Simulation summary

1. AsO6SbSc2 (#160): GGA-PBEsol lowest optical phonon at the zone centre (negative if imaginary) 58.62 cm⁻¹, mean electronic relative permittivity 4.441, long-wavelength refractive index (mean over directions) 2.107, birefringence (extraordinary less ordinary index) -0.127